First-principles data

r2SCAN run on Au2CuGa (Amm2, orthorhombic) finished: resistivity times mean free path along worst axis = 10.3 ×10⁻¹⁶ Ω m²
r2SCAN run on InGaTeO6 (P-31c, trigonal) finished: mean electron mass = 0.26 m_e
r2SCAN + spin-orbit coupling run on C9H7ClN2O2 (P-1, triclinic) finished: valence spin splitting = 0.00 meV, valence spin splitting coefficient α = 0.00 eV Å, conduction spin splitting = 0.00 meV, conduction spin splitting coefficient α = 0.00 eV Å
r2SCAN+rVV10 run on C4H20MnN4Te2 (C2/c) finished: net moment = 0.0 μB/atom
HSE06 run on Cu2SnCl6 (R-3) finished: theoretical band gap = 2.1 eV
r2SCAN shifted to the HSE06 gap run on Sc2TiS4 (C2/m, monoclinic) finished: theoretical onset above band gap = 0.41 eV, onset of direct absorption at 10 per μm = 1.50 eV, efficiency of an ideal solar cell 0.5 μm thick by direct absorption = 20.9 %
r2SCAN+D4 run on CuMgZnAlTe4 (I-4, tetragonal) finished: volume = 29 Å³/atom
r2SCAN+rVV10 run on GaSbS (Cmc21) finished: plasma frequency = 5.29 eV, rms Fermi velocity = 13.9 ×10⁵ m/s, resistivity times mean free path = 24.9 ×10⁻¹⁶ Ω m², highest plasma frequency = 6.52 eV, resistivity times mean free path along best axis = 15.7 ×10⁻¹⁶ Ω m²
PBEsol run on Hf3Ru3BP2 (P-62m, hexagonal) (remark: without LO-TO splitting) finished: top optical phonon = 422 cm-1
r2SCAN run on Sn3Pb3Si2 (P3m1, trigonal), biaxial ε_∥ = +0.5%, (0001) plane finished: lattice constant a = 4.544 Å, lattice constant c = 14.99 Å, density = 6.404 g/cm³, mean distance to the nearest neighbour = 2.712 Å, shortest distance from Si to its first shell of neighbours = 2.388 Å, longest distance from Si to its first shell of neighbours = 2.388 Å
mBJ run on ordered Mg0.75Hg0.25Se (Cmmm, orthorhombic) (remark: doubtful) finished: hole mass (harmonic mean over directions) = 0.469 m_e
PBEsol run on Fe4Co6AlGa (C2/m) finished: energy of formation = -0.2 eV/atom
r2SCAN run on ScMg2Sn (P4/mmm) finished: unscreened plasma energy of free electrons = 4.61 eV, least unscreened plasma energy over polarisations = 4.32 eV, lowest plasmon = 13.30 eV, sunlight absorbed by an opaque piece = 45 %, daylight through a 10 nm film = 22 %, width of hyperbolic range = 0.00 eV
HSE06 + spin-orbit coupling run on Sr2ZnZrS5 (Cmc2_1, orthorhombic), holes in the valence band finished: Seebeck coefficient at 600 K (doping 1e+18 per cm³) = 610 μV/K, Seebeck coefficient at 600 K (doping 1e+19 per cm³) = 413 μV/K, Seebeck coefficient at 600 K (doping 1e+20 per cm³) = 229 μV/K, Seebeck coefficient at 600 K (doping 1e+21 per cm³) = 87 μV/K
r2SCAN+D3(BJ) run on RbBaSrO6Br (R3m, rhombohedral) finished: lowest optical phonon at the zone centre (negative if imaginary) = 104.9 cm⁻¹, mean electronic relative permittivity = 3.261, long-wavelength refractive index (mean over directions) = 1.806
r2SCAN+rVV10 run on Na3SmBr6 (R-3) finished: mean phonon frequency (Na) = 145 cm-1, mean phonon frequency (Sm) = 108 cm-1, mean phonon frequency (Br) = 89 cm-1
LMBJ run on ordered Cd0.75Zn0.25Te (R3m, rhombohedral) finished: theoretical band gap = 1.7 eV
r2SCAN run on Y3TiNi8 (R3m, rhombohedral) finished: states at the Fermi level per eV per atom of its element (Y 4d) = 0.44, states at the Fermi level per eV per atom of its element (Ti 3d) = 1.28, states at the Fermi level per eV per atom of its element (Ni 3d) = 0.45
AMSET without the carriers' screening of phonons (r2SCAN's bands fitted to HSE06's, with spin-orbit coupling) run on Be3As2 (P4_2/nmc, tetragonal), temperature: 900, bands: hse06, carriers: holes, doping: 19 finished: Seebeck coefficient with 10¹⁹ holes per cm³ at 900 K by AMSET = 398 μV/K, peak power factor with holes at 900 K by AMSET = 28.0 μW/(cm K²), peak power factor with holes at 900 K by AMSET along the best axis = 29.8 μW/(cm K²), ratio of the best axis's peak power factor with holes at 900 K by AMSET to the worst axis's at that doping = 1.2, peak figure of merit with holes at 900 K for an assumed lattice = 1.27
r2SCAN run on Ti4CoPd3 (P4/mmm, tetragonal) finished: log moment slope with log volume = 1.54, hydrostatic bulk modulus = 157 GPa
r2SCAN+rVV10 run on Fr2Cu2VTe4 (C222, orthorhombic) finished: volume = 33 Å³/atom
r2SCAN+rVV10 run on cubic SrTl(111)/hexagonal AgCoO2(0001) (remark: this method failed a lab check: work of separation) finished: work of separation = 3.53 J/m²
r2SCAN+U run on Co2(AsO4)Cl (P2_1/m, monoclinic) finished: rms displacement at 298 K (O, a) = 0.098 Å, rms displacement at 298 K (O, b) = 0.101 Å, rms displacement at 298 K (O, c) = 0.099 Å, rms displacement at 298 K (Cl, a) = 0.081 Å, rms displacement at 298 K (Cl, b) = 0.104 Å, rms displacement at 298 K (Cl, c) = 0.105 Å
r2SCAN + spin-orbit coupling run on VPd2Pt9 (P4/mmm, tetragonal) finished: magnetic anisotropy constant = 1.71 MJ/m³, magnetic anisotropy energy = 1.9 meV per magnetic atom
r2SCAN+rVV10 run on cubic HoRh(111)/monoclinic CuNbO3(021) (remark: this method failed a lab check: work of separation) finished: work of separation = 2.81 J/m²
r2SCAN run on Ti6RhSn2 (P-62m) finished: unscreened plasma energy of free electrons = 3.50 eV, least unscreened plasma energy over polarisations = 1.55 eV, lowest plasmon = 15.88 eV, plasmonic quality −ε1/ε2 at 633 nm = 0.01, sunlight absorbed by an opaque piece = 44 %, daylight through a 10 nm film = 27 %
PBEsol run on HfAg (P4/nmm, tetragonal), strained +0.75% in shear between [100] and [001] finished: density of states within about 0.2 eV of the Fermi level = 0.525 states/eV per atom, mean Fermi velocity = 5.008 10⁵ m/s, energy relative to the unstrained cell = 0.283 meV/atom, shear stress = 0.642 GPa
r2SCAN with HSE06 band edges run on MgZn2Se3 (Cc, monoclinic), selenium vacancy, at (0.39, 0.08, 0.13) on Wyckoff site 4a, growth optimized to form this defect (remark: further charges may be stable) finished: formation energy with Fermi level at valence band top (charge +2) = -0.84 eV, formation energy with Fermi level at valence band top (charge +1) = 1.12 eV, formation energy with Fermi level at valence band top (charge 0) = 2.34 eV, formation energy with Fermi level at valence band top (charge -1) = 5.02 eV, formation energy with Fermi level at valence band top (charge -2) = 7.67 eV
r2SCAN run on M'-type LuTaO4, at 300 kelvin finished: lattice thermal conductivity (a) = 5.5 W/(m K), lattice thermal conductivity (b) = 3.0 W/(m K), lattice thermal conductivity (c) = 5.8 W/(m K)
r2SCAN run on Ti3CrN (Pm-3m) finished: shear modulus = 78 GPa, Young's modulus = 202 GPa
r2SCAN + spin-orbit coupling run on Ga8BiAs7 (F-43m), electrons (remark: The undoped crystal's own electrons and holes change the coefficient by 10 μV/K or more up to 10¹⁸ per cm³ at 300 K, up to 10¹⁸ at 600 K and up to 10¹⁹ at 900 K, and the second set's often at heavier doping and lower temperature too. Those values hang on the gap, and on giving electrons and holes the same relaxation time. r2SCAN can close a real gap) finished: Seebeck coefficient at 300 K (doping 1e+18 per cm³) = -87 μV/K, Seebeck coefficient at 300 K (doping 1e+19 per cm³) = -45 μV/K
r2SCAN run on Au/α-Ga2O3(0001) finished: interface energy = 1.55 J/m²